Computed values

BaIrSb (P213) was studied in r2SCAN+rVV10, where its Fermi-level density of states g(E_F) in the presence of SOC equals 0.23 per eV per atom.

TaRuRhAl (F-43m) was studied in r2SCAN meta-GGA, where its Fermi-level density of states g(E_F) in the presence of SOC equals 0.65 per eV per atom and its cohesive energy per atom with spin-orbit coupling (SOC) equals 6.37 eV per atom.

Within r2SCAN meta-GGA, Sc2SbSe (Pnma) is found to have a Fermi-level density of states g(E_F) in the presence of SOC of 0.43 per eV per atom.

Within r2SCAN meta-GGA, monoclinic Au₂LaCa₂ (#11) is found to have a Fermi-level density of states g(E_F) in the presence of SOC of 0.71 per eV per atom.

Within r2SCAN meta-GGA, RhPdPt (Pmmn) is found to have a Fermi-level density of states g(E_F) in the presence of SOC of 1.49 per eV per atom.

Within r2SCAN meta-GGA, tetragonal AlIr₂CaSi (#129) is found to have a Fermi-level density of states g(E_F) in the presence of SOC of 0.31 per eV per atom and a cohesive energy per atom with spin-orbit coupling (SOC) of 5.58 eV per atom.

Zr2Cu2Sn (Cmmm) was studied in r2SCAN meta-GGA, where its Fermi-level density of states g(E_F) in the presence of SOC equals 0.74 per eV per atom.

Within r2SCAN meta-GGA, hexagonal Sn₃La₁₀P₃ (#189) is found to have a Fermi-level density of states g(E_F) in the presence of SOC of 0.78 per eV per atom.

ThCoGa4 (Cmcm) was studied in r2SCAN meta-GGA, where its Fermi-level density of states g(E_F) in the presence of SOC equals 0.40 per eV per atom.

Within r2SCAN meta-GGA, orthorhombic InHf₃N (#63) is found to have a Fermi-level density of states g(E_F) in the presence of SOC of 0.42 per eV per atom.

orthorhombic Pt₂LaGe (#63) was studied in r2SCAN meta-GGA, where its Fermi-level density of states g(E_F) in the presence of SOC equals 0.65 per eV per atom.

Hf2PdPt3 (P4mm) was studied in r2SCAN meta-GGA, where its Fermi-level density of states g(E_F) in the presence of SOC equals 0.59 per eV per atom.

tetragonal Ir₂SrGeSi (#107) was studied in r2SCAN meta-GGA, where its Fermi-level density of states g(E_F) in the presence of SOC equals 0.24 per eV per atom.

Within r2SCAN+rVV10, trigonal Au₂GdKSb₂ (#164) is found to have a Fermi-level density of states g(E_F) in the presence of SOC of 0.15 per eV per atom.

monoclinic Sn₆As₅ (#12) was studied in r2SCAN+rVV10, where its Fermi-level density of states g(E_F) in the presence of SOC equals 0.37 per eV per atom.

orthorhombic Pt₈Y₂As (#38) was studied in r2SCAN meta-GGA, where its Fermi-level density of states g(E_F) in the presence of SOC equals 0.43 per eV per atom.

tetragonal SnIn₄La₅ (#123) was studied in r2SCAN meta-GGA, where its Fermi-level density of states g(E_F) in the presence of SOC equals 0.70 per eV per atom.

monoclinic CuAg₄Te₃Se₈ (#12) was studied in r2SCAN meta-GGA, where its Fermi-level density of states g(E_F) in the presence of SOC equals 0.51 per eV per atom.

tetragonal In₅IrLa (#123) was studied in r2SCAN meta-GGA, where its Fermi-level density of states g(E_F) in the presence of SOC equals 0.33 per eV per atom.

Within r2SCAN meta-GGA, tetragonal Sn₄RuLi (#140) is found to have a Fermi-level density of states g(E_F) in the presence of SOC of 0.38 per eV per atom.

Within r2SCAN meta-GGA, monoclinic Zn₄Au₂Pd₃ (#12) is found to have a Fermi-level density of states g(E_F) in the presence of SOC of 0.27 per eV per atom.

Within r2SCAN meta-GGA, monoclinic Zn₃V₄Ta₂N₃ (#15) is found to have a Fermi-level density of states g(E_F) in the presence of SOC of 0.46 per eV per atom and a cohesive energy per atom with spin-orbit coupling (SOC) of 5.13 eV per atom.

Within r2SCAN meta-GGA, LaPt3Al5 (Pnma) is found to have a Fermi-level density of states g(E_F) in the presence of SOC of 0.35 per eV per atom and a cohesive energy per atom with spin-orbit coupling (SOC) of 5.25 eV per atom.

orthorhombic Au₂Sr₂Sb (#71) was studied in r2SCAN+rVV10, where its Fermi-level density of states g(E_F) in the presence of SOC equals 0.37 per eV per atom.

Within r2SCAN+rVV10, BiSb2As (R3m) is found to have a Fermi-level density of states g(E_F) in the presence of SOC of 0.18 per eV per atom.

Within r2SCAN meta-GGA, monoclinic Au₃SrBa₄ (#9) is found to have a Fermi-level density of states g(E_F) in the presence of SOC of 0.66 per eV per atom.

Within r2SCAN meta-GGA, monoclinic Sn₃CuY₃ (#12) is found to have a Fermi-level density of states g(E_F) in the presence of SOC of 0.44 per eV per atom.

Y2PtB10 (Pbam) was studied in r2SCAN meta-GGA, where its Fermi-level density of states g(E_F) in the presence of SOC equals 0.13 per eV per atom and its cohesive energy per atom with spin-orbit coupling (SOC) equals 6.36 eV per atom.

rhombohedral Mn₃GdRa₄O₁₂ (#166) was studied in r2SCAN+U, where its Fermi-level density of states g(E_F) in the presence of SOC equals 0.47 per eV per atom.

Within r2SCAN meta-GGA, hexagonal SnZrScC (#186) is found to have a Fermi-level density of states g(E_F) in the presence of SOC of 0.25 per eV per atom.

Within r2SCAN meta-GGA, triclinic Au₄Pd₇Sc (#2) is found to have a Fermi-level density of states g(E_F) in the presence of SOC of 0.34 per eV per atom.

HfTaCAs (P63mc) was studied in r2SCAN meta-GGA, where its Fermi-level density of states g(E_F) in the presence of SOC equals 0.12 per eV per atom.